r2SCAN+rVV10 gives amorphous Si43N27H21C9 at 2.401 g/cm³ (remark: a learned potential made the glass) a tensile modulus of 140.432 GPa, a bond length (mean) of 1.885 angstrom, a formation energy of -0.412 eV per atom and a P of -1.195 GPa. r2SCAN+rVV10 predicts that non-crystalline Si0.74H0.26 (1.986 g/cm3) (remark: a learned potential made the glass) has a tensile modulus of 73.864 GPa, an average CN of 3.995, a bond length (mean) of 2.352 angstrom, a formation energy of 0.208 eV per atom and a P of 0.245 GPa.